DFT results

HfZrSe4 (P4/mmm, #123) / PBE / unit cell volume 142.3 Å³ / number of formula units Z 1 / volume per atom 23.72 Å³
IrRuSi2 (Pmn21, #31) / PBEsol / unit cell volume (Z = 2) 107.7 Å³
CsNdS2 (P63/mmc) / PBEsol / unit cell volume 236.6 Å³ / number of formula units Z 2
YGa2Cu3O6 (C2/m) / SCAN+rVV10 / unit cell volume 291.6 Å³ / number of atoms in the cell 24 / volume per atom 12.15 Å³